## K4AgCl5 [I4]
r2SCAN+rVV10 results
largest coupling of a longitudinal thickness vibration: 4.8 %
largest longitudinal piezoelectric strain coefficient: 7.7 pC/N
largest longitudinal piezoelectric stress coefficient: 0.36 C/m²
largest longitudinal piezoelectric voltage coefficient: 135.6 mV m/N
hydrostatic piezoelectric coefficient: 7.2 pC/N
largest piezoelectric shear coefficient: 7.4 pC/N

## Ba4O3(O2) [I4mm]
r²SCAN results
largest coupling of a longitudinal thickness vibration: 12.3 %
largest longitudinal piezoelectric strain coefficient: 19.5 pC/N
largest longitudinal piezoelectric stress coefficient: 1.37 C/m²
largest transverse coefficient e31,f of a clamped film: 0.60 C/m²
largest longitudinal piezoelectric voltage coefficient: 105.9 mV m/N
largest harvesting figure e31,f²/ε: 2.0 GPa

## Pb2(BO3)F [Cm]
r²SCAN results
largest coupling of a longitudinal thickness vibration: 48.1 %
largest longitudinal piezoelectric stress coefficient: 4.75 C/m²
largest coupling of a shear thickness vibration: 56.8 %

## Li2CdBr4 [I-42m]
r2SCAN+rVV10 results
largest coupling of a longitudinal thickness vibration: 4.4 %
largest longitudinal piezoelectric strain coefficient: 12.7 pC/N
largest longitudinal piezoelectric stress coefficient: 0.24 C/m²
largest transverse coefficient e31,f of a clamped film: 0.27 C/m²
largest longitudinal piezoelectric voltage coefficient: 259.6 mV m/N
largest harvesting figure e31,f²/ε: 1.4 GPa

## KMgBO3 [P213]
r²SCAN results
largest coupling of a longitudinal thickness vibration: 0.2 %
largest longitudinal piezoelectric strain coefficient: 1.7 pC/N
largest longitudinal piezoelectric stress coefficient: 0.10 C/m²
largest transverse coefficient e31,f of a clamped film: 0.10 C/m²
largest longitudinal piezoelectric voltage coefficient: 33.2 mV m/N
largest harvesting figure e31,f²/ε: 0.2 GPa